## C12H12CuN8 (P-1)
r2SCAN+rVV10 results
electrons per atom (filled shells, Cu 3d): 9.3
band centre from the valence band top (filled shells, Cu 3d): -2.32 eV
electrons per atom (filled shells, C 2p): 2.7
band centre from the valence band top (filled shells, C 2p): -5.86 eV
electrons per atom (filled shells, N 2p): 3.3
band centre from the valence band top (filled shells, N 2p): -5.04 eV

## SrMg2P2 (P-3m1)
r2SCAN+rVV10 results
formation energy: -1.2 eV per atom

## Au9InBi2 (P-1)
DFT-r2SCAN results
mean Bader basin volume (Au): 20.5 Å³
mean Bader basin volume (In): 17.5 Å³
mean Bader basin volume (Bi): 23.2 Å³

## MgGeB2O6 (C2/c), T/K = 600
DFT-r2SCAN results
median free path (heat carriers): 31 nm
median speed (heat carriers): 5.0 km/s
median lifetime (heat carriers): 5.3 ps

## La3NiRh2InSn2 (Amm2)
DFT-r2SCAN results
bulk modulus: 92 GPa

## TiMo3S7Se (Pm), neutral molybdenum monovacancy (VMo) (next to 4 S and 2 Se), 24-atom simulation cell, with respect to the elemental phases
r2SCAN+D3(BJ) results
remark: doubtful: the cell, or its vacuum, may be too small for this result
formation energy: 6.0 eV

## Ca4IrO6 (R-3c), T/K = 600
DFT-r2SCAN results
lattice thermal conductivity: 2.2 W/(m K)
isotopically pure lattice thermal conductivity: 2.2 W/(m K)
lattice thermal conductivity in 100 nm grains: 2.0 W/(m K)
lattice thermal diffusivity: 0.71 mm²/s
isochoric heat capacity: 3.09 MJ/(m³ K)
heat capacity weighted anharmonic linewidth percent of frequency: 5.4

## KNd(SO4)2·H2O (P21/c)
DFT-r2SCAN results
bulk modulus: 37 GPa